Calculated properties

GGA-PBE gives PtIn2 (Fm-3m) a conventional cell volume (Z = 4) of 273.8 Å³ and a volume per atom of 22.81 Å³. r²SCAN predicts that Sr2Ir4GeAs3 (P-4m2) has a conventional cell volume (10 atoms) of 186.5 Å³. GGA-PBEsol gives cubic LaB6 (Pm-3m, #221) a conventional cell volume of 70.49 Å³ and a number of atoms in the cell of 7. SCAN+rVV10 predicts that hexagonal LaMgGa4 (P6/mmm, #191) has a conventional cell volume of 121.0 Å³ and a number of atoms in the cell of 6. r²SCAN predicts that orthorhombic La12GeSi5 (Immm, #71) has a conventional cell volume (36 atoms) of 1073 Å³ and a volume per atom of 29.81 Å³. GGA-PBEsol predicts that MoVN2 (P4/mmm) has a conventional cell volume of 36.99 Å³, a number of formula units Z of 1 and a volume per atom of 9.248 Å³. PET-OMAD-S (machine-learned potential) predicts that tetragonal SnCd2HgS4 (I-4, #82) has a conventional cell volume (16 atoms) of 429.0 Å³. GGA-PBE gives tetragonal Al2PSb (P4/mmm, #123) a conventional cell volume (4 atoms) of 81.90 Å³. HSE gives SnCdS2 (P3m1) a conventional cell volume of 103.6 Å³ and a number of atoms in the cell of 4. r²SCAN gives tetragonal MgAs2 (I4122, #98) a conventional cell volume (12 atoms) of 289.6 Å³ and a volume per atom of 24.13 Å³. r²SCAN gives triclinic LuMoO4Cl (P-1, #2) a conventional cell volume of 234.1 Å³ and a number of atoms in the cell of 14. GGA-PBE gives baddeleyite-type TiO2 (P21/c) a conventional cell volume (12 atoms) of 119.6 Å³.